Simulation summary

Mn$_{3}$Ni$_{9}$Ga$_{4}$ (P4/mmm) by r2SCAN meta-GGA => net magnetic moment 15.28 μB per formula unit
Sr$_{2}$YbAmO$_{6}$ (P2$_{1}$/c) by r2SCAN meta-GGA => net magnetic moment 0.00 μB per formula unit
K3V(O2)4 (I-42m) by r2SCAN meta-GGA => net magnetic moment 0.00 μB per formula unit
Ca3Ni2O6 (R-3c) by r2SCAN+U+rVV10 (remark: the magnetic order is undecided) => net magnetic moment 2.00 μB per formula unit
LaMnNi2 (P63/mmc) by r2SCAN meta-GGA => net magnetic moment 0.00 μB per formula unit
KCO2(NO3) (Pm) by r2SCAN meta-GGA => net magnetic moment 0.00 μB per formula unit
Ag2CuF4 (Cmce) by SCAN (remark: other calculations of this phase find no net moment) => net magnetic moment 1.00 μB per formula unit
CaSO$_{4}$ (Cm) by r2SCAN meta-GGA => net magnetic moment 0.00 μB per formula unit
Rb2In2Te3Se (Fmm2) by r2SCAN+rVV10 => net magnetic moment 0.00 μB per formula unit
ScNiZn$_{3}$Bi$_{4}$ (P6$_{3}$/mmc) by r2SCAN+rVV10 => net magnetic moment 0.00 μB per formula unit
NaLa$_{2}$(CO$_{3}$)$_{3}$F (P$\bar{6}$m2) by r2SCAN meta-GGA => net magnetic moment 0.00 μB per formula unit
GdSc2UO6 (Pmc21) by r2SCAN+U => net magnetic moment 0.00 μB per formula unit
RbNiO$_{2}$ (C2/m) by r2SCAN+U => net magnetic moment 0.00 μB per formula unit
V$_{4}$SiB$_{4}$ (Immm) by r2SCAN meta-GGA => net magnetic moment 1.59 μB per formula unit
Mg$_{2}$Ni$_{3}$P (R$\bar{3}$m) by r2SCAN meta-GGA => net magnetic moment 0.00 μB per formula unit
YTh$_{3}$O$_{8}$ (C2/m) by r2SCAN meta-GGA => net magnetic moment 1.00 μB per formula unit
Mn$_{2}$Ag$_{2}$F$_{7}$ (Imma) by r2SCAN meta-GGA (remark: another spin order may be lower) => net magnetic moment 9.00 μB per formula unit
Ho$_{5}$Co$_{2}$Bi (I4/mcm) by r2SCAN+rVV10 (remark: 4f moments left out) => net magnetic moment 0.00 μB per formula unit
La$_{6}$NbNi (Pmma) by r2SCAN meta-GGA (remark: the magnetic order is undecided) => net magnetic moment 0.63 μB per formula unit
Hf5Os8Ga5 (Cmmm) by r2SCAN meta-GGA => net magnetic moment 0.00 μB per formula unit
IrPt$_{4}$Cu$_{9}$Ga$_{2}$ (I4/mmm) by r2SCAN+rVV10 => net magnetic moment 0.00 μB per formula unit
GaMoO$_{4}$ (C2/m) by r2SCAN meta-GGA => net magnetic moment 0.00 μB per formula unit
Cr3S4-type FeTi$_{2}$S$_{4}$ (C2/m) by r2SCAN meta-GGA => net magnetic moment 2.15 μB per formula unit
PtHg (P6/mmm) by r2SCAN meta-GGA => net magnetic moment 0.00 μB per formula unit
MgMnSeTe (Pm) by HSE06 hybrid DFT => net magnetic moment 0.00 μB per formula unit
Sr$_{3}$SnF$_{2}$ (Cmcm) by r2SCAN+rVV10 => net magnetic moment 0.00 μB per formula unit
Fe$_{4}$Al (I4/m) by AM05 => net magnetic moment 8.39 μB per formula unit
Li2ZnGeO4 (I-4) by r2SCAN+rVV10 => net magnetic moment 0.00 μB per formula unit
MnNb$_{7}$S$_{16}$ (Pmma) by r2SCAN+rVV10 => net magnetic moment 3.03 μB per formula unit
In$_{2}$IrO$_{5}$ (P$\bar{1}$) by r2SCAN meta-GGA => net magnetic moment 0.00 μB per formula unit
Ni$_{4}$TiGeO$_{8}$ (F$\bar{4}$3m) by RPBE (remark: not the ground state) => net magnetic moment 7.92 μB per formula unit
tetragonal BiOI (P4/nmm) by r2SCAN+rVV10 => net magnetic moment 0.00 μB per formula unit